At the r²SCAN+rVV10 level, W2TiTe6 (space group P-6m2) shows a volume of the conventional unit cell of 245.7 Å³ and a number of formula units Z of 1.

At the MACE-MPA-0 (machine-learned potential) level, As1 Cu3 S4 (space group P-43m) shows a unit-cell volume of 149.6 Å³, a number of formula units Z of 1 and a volume per atom of 18.70 Å³.